Calculated properties

We ran DFT-HSE06 on tetragonal La2YSn (P4/mmm) and found that its unit cell volume is 123.7 Å³ and its number of formula units Z is 1. We ran DFT-r2SCAN on monoclinic Pb2Bi2U2O11 (Pm) and found that its unit cell volume (17 atoms) is 261.6 Å³. When hexagonal Mg3Pd2Ag3 (P-62m) is calculated with DFT-PBEsol, the unit cell volume (8 atoms) is 134.1 Å³. We ran r2SCAN+rVV10 on half-Heusler LiInSn and found that its unit cell volume (Z = 4) is 300.2 Å³. When monoclinic ordered WS1.5Se0.5 (P21/m) is calculated with PET-OMAD-S+D3(BJ) (machine-learned potential), the unit cell volume is 206.2 Å³ and the number of atoms in the cell is 12. We ran PBE0 on tetragonal AgCuHgSnS4 (I-4) and found that its unit cell volume (Z = 2) is 369.6 Å³. When tetragonal Y2VAsO8 (I-4m2) is calculated with SevenNet-l3i5 (machine-learned potential), the unit cell volume (24 atoms) is 330.1 Å³ and the volume per atom is 13.76 Å³. When orthorhombic ordered Ga2.5Al0.5N2Sb (Pmm2) is calculated with DFT-PBEsol, the unit cell volume (12 atoms) is 184.4 Å³.